DFT results

In2Al5GaTe4S4 (Cm), +2.4% biaxial strain in the (100) plane
functional: HSE06+D3
longest Ga–neighbour distance in the first coordination sphere: 2.519 Å
(100) out-of-plane strain: -1.774 %